[LDA] ordered Al₀.₂₅In₀.₇₅ in #139: D(E) averaged from about 0.4 eV below to about 0.4 eV above E_F = 0.412 states/eV per atom
[WC] Sn3Ge5 in P-43m: D(E) averaged from about 0.4 eV below to about 0.4 eV above E_F = 0.071 states/eV per atom
[PBEsol] Ti₂CN in #123, (1,1) superlattice: D(E) averaged from about 0.4 eV below to about 0.4 eV above E_F = 0.304 states/eV per atom, direction-averaged Drude plasma frequency = 5.884 eV, intraband plasma frequency ω_p (E ∥ ab) = 5.758 eV, c-axis Drude plasma frequency = 6.130 eV, product of resistivity and electron mean free path, averaged over directions = 9.307 10⁻¹⁶ Ω m², resistivity–mean free path product in the basal plane = 9.471 10⁻¹⁶ Ω m²
[PBEsol] Al₂AgCo in #123, neutral aluminum antisite on the cobalt site (AlCo), biaxial ε_∥ = -2.4%, (001) plane in the ordered lattice's basis, cell size 32 atoms: D(E) averaged from about 0.4 eV below to about 0.4 eV above E_F = 0.382 states/eV per atom, spin polarization near the Fermi level = 0.40 %, max. atomic spin moment m_s = 0.336 μ_B